At the revPBE+D3 level, Ca3ZrSi2O9 (P21/c) shows a unit-cell edge length a of 7.383 Å, a b-axis length of 10.193 Å, a c-axis length of 10.435 Å and a unit cell parameter beta of 91.12 degrees.
According to r2SCAN + SOC, MgMoN2 (P63/mmc) (remark: The undoped crystal's own electrons and holes change the coefficient by 10 μV/K or more up to 10¹⁸ per cm³ at 900 K, and the second set's often at heavier doping and lower temperature too. Those values hang on the gap, and on giving electrons and holes the same relaxation time. r2SCAN usually makes a gap too narrow. HSE06 gives these bands a gap of 1.24 eV) has an intrinsic a-axis conductivity per unit relaxation time (σ<sub>a</sub>/τ) at T = 600 K of 0.0038 ×10¹⁸ per Ω m s, an intrinsic a-axis conductivity per unit relaxation time (σ<sub>a</sub>/τ) at T = 900 K of 0.095 ×10¹⁸ per Ω m s, an intrinsic electrical conductivity in the c direction divided by the relaxation time at 600 K of 0.00068 ×10¹⁸ per Ω m s and an intrinsic electrical conductivity in the c direction divided by the relaxation time at 900 K of 0.019 ×10¹⁸ per Ω m s.
According to r2SCAN, UAs (Pm-3m) has an As 4p-band center vs. E<sub>F</sub> (occupied states) of -2.72 eV.
Experimentally, unstrained Mg2Ge (antifluorite, Fm-3m) has a band gap of 0.54 eV (298 K). According to vdW-DF2, cubic magnesium germanide ((111)-plane biaxial strain: +2%, cell clamped out of plane) has a calculated electronic band gap of 0.19 eV.
According to r2SCAN, Ba<sub>2</sub>MgAl<sub>3</sub>Sn<sub>4</sub> (P-4m2) has a formation energy from the elements of -0.41 eV/atom.
According to r2SCAN+rVV10 with HSE06 band edges, a SrCuAs(10-10) (P6<sub>3</sub>/mmc)/MgRh<sub>2</sub>O<sub>4</sub>(100) (Fd-3m) junction has a valence band lineup (SrCuAs measured from MgRh<sub>2</sub>O<sub>4</sub>) of 1.42 eV and a conduction band lineup (SrCuAs measured from MgRh<sub>2</sub>O<sub>4</sub>) of -1.18 eV.
According to PBEsol, ZrGe (zirconium monogermanide) (Fm-3m) has a density of states N(E) averaged over approximately E<sub>F</sub> ± 0.2 eV of 0.251 states/eV per atom, a ⟨v<sub>F</sub>⟩ of 4.671 10⁵ m/s, a direction-averaged Drude plasma frequency of 2.703 eV and a ⟨ρλ⟩ (orientational average) of 34.49 10⁻¹⁶ Ω m².
At the r2SCAN shifted to the HSE06 gap level, FrAgF5 (Immm) shows a refractive index at 589 nm for light polarized along a of 0.18, an index of refraction for b-polarized light (589 nm) of 1.94 and a refractive index along the c axis at 589 nm of 1.93.
At the r2SCAN level, Ca2SiN2 (Cmce) shows a reflectance trough wavelength of 670 nm and a dip reflectance of 15 %.
According to HSE06, CsK<sub>2</sub>P (P-3m1) has a calculated minimum direct energy gap of 1.04 eV.
At the r2SCAN level, YZr2Ag (P4mm) shows a width of the hyperbolic frequency range of 0.00 eV and an average interband ε₂ between 800 and 2500 nm of 43.
According to r2SCAN, BaCrF5 (P212121) (remark: without LO-TO splitting) has a highest optical phonon frequency at Γ of 631 cm^-1.
According to r2SCAN, Ti<sub>2</sub>Mn<sub>4</sub>Al<sub>3</sub> (P-3m1) has a shear modulus of 67 GPa and an E of 162 GPa.
At the r2SCAN + SOC level, Ag<sub>2</sub>BeGeSe<sub>4</sub> (I-4) shows a spin-orbit splitting energy Δ<sub>0</sub> of the valence band of 0.23 eV, a spin splitting of the valence band of 43 meV, an α (VB spin splitting) of 0.48 eV Å and a conduction-band spin splitting of 0.00 meV.
According to r2SCAN+rVV10, C<sub>10</sub>H<sub>13</sub>IO<sub>5</sub>S (P-1) has an occupation n_3p per S atom of 2.7, an occupied S 3p band centre relative to the VBM of -4.59 eV, an occupation n_5p per I atom of 2.5 and an occupied I 5p band centre relative to the VBM of -5.08 eV.
According to HSE12s, PdIn2 (I4/mcm) has an atomic volume of 20.6 Å³ per atom.
According to LDA, the (110) surface of MgZr3Ti2 (P4/mmm) (6.4 Å film) has a density of states N(E) averaged over approximately E<sub>F</sub> ± 0.2 eV of 1.569 states/eV per atom.
At the r2SCAN level, SrTa<sub>4</sub>O<sub>11</sub> (P6<sub>3</sub>22) shows a gravimetric heat capacity (T = 300 K) of 0.307 J/(g K).
At the HSE12s level, ZnNi<sub>2</sub>Cu<sub>3</sub> (P6/mmm) shows a B<sub>0</sub> of 120 GPa.
At the r2SCAN+U level, Ca<sub>5</sub>FeSi<sub>6</sub>O<sub>18</sub> (P-1) shows a C24 of 15.6 GPa, a C25 of -4.1 GPa, a C26 of 0.6 GPa, a C34 of -7.4 GPa, a C35 of -3.3 GPa and a C36 of -0.7 GPa.
At the PBEsol level, Hf<sub>2</sub>GaC (P6<sub>3</sub>/mmc) shows a single-crystal elastic constant C33 of 266.6 GPa, a single-crystal elastic constant C44 of 103.3 GPa, a Hill-averaged Poisson ratio of 0.210, a speed of sound (longitudinal, polycrystalline) of 5.064 km/s, a polycrystalline transverse sound velocity of 3.067 km/s and a Debye characteristic temperature from elastic data of 401.3 K.
According to r2SCAN, V<sub>6</sub>MnRu (Amm2) has a C55 of 122 GPa.
At the r2SCAN level, MgIrPdAl (F-43m) shows an ω<sub>p</sub> of 6.21 eV, a root-mean-square Fermi velocity of 7.94 ×10⁵ m/s and a ρ<sub>0λ</sub> product of 11.3 ×10⁻¹⁶ Ω m².
At the PBEsol+SOC level, Y<sub>2</sub>CuZn<sub>4</sub>Ga<sub>3</sub> (P-4m2) shows a density of states N(E) averaged over approximately E<sub>F</sub> ± 0.2 eV of 0.345 states/eV per atom.